Calculated properties

DFT-r2SCAN run on ScCu3Zn9 (No. 12) finished: electrons per atom (filled shells, Sc 3d) = 2.3, band centre from the Fermi level (filled shells, Sc 3d) = -1.57 eV, electrons per atom (filled shells, Cu 3d) = 9.8, band centre from the Fermi level (filled shells, Cu 3d) = -3.46 eV, electrons per atom (filled shells, Zn 3d) = 10, band centre from the Fermi level (filled shells, Zn 3d) = -7.63 eV
DFT-r2SCAN run on rutile tin(IV) oxide (No. 136), F_O–N_O complex (remark: F_O–N_O(+5) may not be converged; the host may rearrange around F_O–N_O(+5)) finished: transition level above valence band (+5/+1) = -0.49 eV
DFT-r2SCAN run on GeI3 (No. 148), at 4 GPa finished: computed band gap = 1.76 eV
DFT-PBEsol run on Rb2SCl4IBr (No. 107) finished: volume = 29.3 Å³/atom
DFT-r2SCAN run on Co3Ir (No. 44) finished: reflectance (450 nm) = 68 %, reflectance (550 nm) = 66 %, reflectance (633 nm) = 68 %, reflectance (650 nm) = 68 %
r²SCAN+rVV10 run on cubic IrSb3(110)/trigonal CaZn2P2(10-11) interface finished: shortest distance across = 2.29 Å
r²SCAN+rVV10 run on AcP2 (No. 9) finished: mean Bader charge (Ac) = 1.86 e, mean Bader charge (P) = -0.93 e
DFT-r2SCAN run on Mg5Pd10Si16 (No. 216) (remark: metallic, and in good metals electrons carry most of the heat) finished: bulk over shear modulus = 1.89, longitudinal sound speed = 6.24 km/s, transverse sound speed = 3.47 km/s, mean sound speed = 3.86 km/s, Debye temperature = 456 K, minimum lattice thermal conductivity = 1.2 W/(m K)
DFT-r2SCAN run on U2Mo2C3 (C2/m) finished: density = 11.60 g/cm³, energy above competing phases = 34 meV/atom, cohesive energy = 6.72 eV/atom, states at Fermi level = 0.83 per eV per atom
r²SCAN shifted to the HSE06 gap run on Ba3Sb2O6 (C2/m) finished: computed onset above band gap = 0.06 eV, onset of direct absorption at 10 per μm = 3.69 eV, direct absorption at 589 nm = 1.0 per μm, efficiency of an ideal solar cell 0.5 μm thick by direct absorption = 18.7 %
DFT-r2SCAN run on Am3Si4 (Immm) finished: net moment = 1.12 μB/atom
r²SCAN+rVV10 run on C18H14O (No. 2) finished: energy above hull = 183 meV/atom, cohesive energy = 5.31 eV/atom, density = 1.33 g/cm³
DFT-r2SCAN run on Ba3Mg7Sn4 (No. 12) finished: electrons per atom (filled shells, Ba 5p) = 6.0, band centre from the Fermi level (filled shells, Ba 5p) = -13.78 eV, electrons per atom (filled shells, Sn 5s) = 1.7, band centre from the Fermi level (filled shells, Sn 5s) = -7.23 eV, electrons per atom (filled shells, Sn 5p) = 4.3, band centre from the Fermi level (filled shells, Sn 5p) = -1.87 eV
DFT-r2SCAN run on CuCo2Sn (No. 123) (remark: doubtful: it relaxed to a cell whose proportions differ from the given one's by over 8%) finished: elastic constant C13 = 90.73 GPa, elastic constant C33 = 200.3 GPa, elastic constant C44 = 79.58 GPa, highest zone-centre vibration of the computed cell = 241.5 cm⁻¹, largest spin moment on one atom = 1.679 μB, Poisson's ratio (Hill average) = 0.309
DFT-r2SCAN run on Ba2Sr3Ge3Si4 (P-62m) finished: energy of formation = -0.59 eV/atom
PET-OMat-S (machine-learned potential) run on Hf3FeIr2 (No. 123), +2.4% biaxial strain in the (001) plane finished: energy relative to the unstrained cell = 11.78 meV/atom, mean in-plane stress, positive in tension = 5.098 GPa
DFT-r2SCAN run on LiZrP (No. 139) finished: field gradient Vzz (Li) = -0.11 ×10²¹ V/m², field gradient's asymmetry (Li) = 0.96, quadrupole coupling size (Li) = 0.105 MHz, highest NQR line (Li) = 0.060 MHz, field gradient Vzz (Zr) = 1.53 ×10²¹ V/m², field gradient's asymmetry (Zr) = 0.00
r²SCANh, of the electrons alone, at long wavelengths run on Ag2HgGeTeS3 (No. 1) finished: birefringence = 0.169, refractive index = 2.746
DFT-HSE06 run on K3NdHo2Te6 (C2/m) (remark: 4f levels left out) finished: computed least direct gap = 2.55 eV, computed band gap with spin-orbit coupling = 1.60 eV, computed least direct gap with spin-orbit coupling = 2.42 eV
DFT-PBEsol run on La2YScO6 (No. 146) finished: mean electronic relative permittivity = 4.636, long-wavelength refractive index (mean over directions) = 2.153, birefringence (extraordinary less ordinary index) = -0.047
r²SCAN+SOC run on Cs3LaSb2O6 (No. 164) finished: valence spin splitting = 0.00 meV, valence spin splitting coefficient α = 0.00 eV Å, conduction spin splitting = 0.00 meV, conduction spin splitting coefficient α = 0.00 eV Å
DFT-r2SCAN run on Ca2Cu3 (Cmce) finished: nearest neighbours (Cu–Cu) = 2.50 Å, nearest neighbours (Ca–Cu) = 3.01 Å
r²SCAN+rVV10 run on TeO2 (tellurium(IV) oxide) (No. 15), at 600 K finished: lattice thermal conductivity within one 100 nm grain (a) = 2.2 W/(m K), lattice thermal conductivity within one 100 nm grain (b) = 1.1 W/(m K), lattice thermal conductivity within one 100 nm grain (c) = 4.1 W/(m K)
DFT-r2SCAN run on La2MgRh2 (No. 127) finished: permittivity at 633 nm (ε1) = -0.59, permittivity at 633 nm (ε2) = 23